Calculations on Hf3RuCoSi4 in Cm, no. 8 with DFT-r2SCAN yield an average of the 3 shortest interatomic distances from the Ru site of 2.317 Å.